First-principles data

Formula & Symmetry & Case & Theory & Median phonon scattering time for heat-carrying modes [ps] \\
\hline
scheelite-type potassium pertechnetate & I4$_{1}$/a & T/K = 300 & r2SCAN & 3.2 \\